Calculated properties

Within GFN1-xTB (tight binding), ordered W0.25Mo0.75S2 (Imm2, orthorhombic) (remark: doubtful: it relaxed to a cell whose proportions differ from the given one's by over 8%) is found to have a cell volume (24 atoms) of 421.7 Å³.
Within r2SCAN+rVV10, SbAt3Cl8 (P-1, triclinic) is found to have a cell volume (Z = 1) of 383.9 Å³ and a volume per atom of 31.99 Å³.
Within PET-OMAD-S (machine-learned potential), AgGa3 (P4/mmm, tetragonal) is found to have a cell volume of 69.15 Å³ and a number of atoms in the cell of 4.
Within HSE06 hybrid DFT, CuAuI4 (P4_2/mcm, tetragonal) is found to have a cell volume of 688.1 Å³, a number of formula units Z of 2 and a volume per atom of 57.34 Å³.
Ba2SrZr3O9 (Cmmm, orthorhombic) was studied in GGA-PBEsol, where its cell volume (30 atoms) equals 432.3 Å³.
Within GGA-PBEsol, Ba2ZrTiO6 (Fm-3m, cubic) is found to have a cell volume of 542.1 Å³ and a number of formula units Z of 4.
Within HSE06 hybrid DFT, RuPtGa2 (P4/mmm, tetragonal) is found to have a cell volume of 55.76 Å³ and a number of formula units Z of 1.
Within vdW-DF2, Sc2S3 (P21/m) is found to have a cell volume (Z = 2) of 229.7 Å³.
Au2CuSn4 (R-3m) was studied in BEEF-vdW, where its cell volume (hexagonal axes) equals 512.7 Å³ and its number of atoms in the cell equals 21.
alpha-titanium (P6_3/mmc, hexagonal) was studied in AM05, where its cell volume (2 atoms) equals 33.70 Å³.
WRu2Ni2 (Fmm2, orthorhombic) was studied in HSE06 hybrid DFT, where its cell volume (20 atoms) equals 254.1 Å³.
Ca2Ge3O8 (C2/m, monoclinic) was studied in r2SCAN meta-GGA, where its cell volume (Z = 2) equals 302.6 Å³ and its volume per atom equals 11.64 Å³.
Within MACE-MPA-0 (machine-learned potential), SrAl2HfO6 (Imm2) is found to have a cell volume (20 atoms) of 212.1 Å³.
Within GGA-PBEsol, Hf2ZrTi2N5 (Imm2, orthorhombic) is found to have a cell volume of 214.0 Å³, a number of atoms in the cell of 20 and a volume per atom of 10.70 Å³.
TiOS (Cmmm, orthorhombic) was studied in PET-OMAD-S (machine-learned potential), where its cell volume (12 atoms) equals 167.4 Å³.
Ca2CuF8 (C2/m) was studied in SevenNet-0 (machine-learned potential), where its cell volume (Z = 2) equals 296.6 Å³.